Simulation summary

orthorhombic Ba(H2PO4)2 | DFT-r2SCAN | hull distance: 0.0 meV per atom | E_coh: 4.82 eV/atom | mass density: 3.20 g/cm³; vs expt.: density 3.21 g/cm³ (orthorhombic, single crystal)
C12H16AuNS (P-1, #2) | r2SCAN+rVV10 | hull distance: 153 meV per atom | E_coh: 4.61 eV/atom | mass density: 2.25 g/cm³ | energy of formation including the spin-orbit interaction: -0.041 eV/atom
Rb3LaBi2S6 (C2/m) | r2SCAN+rVV10 | hull distance: 0.0 meV per atom | E_coh: 3.88 eV/atom | mass density: 4.80 g/cm³ | energy of formation including the spin-orbit interaction: -1.297 eV/atom
CeAg8Se6 (R-3, #148) | DFT-r2SCAN | hull distance: 12 meV per atom | E_coh: 3.28 eV/atom | mass density: 7.00 g/cm³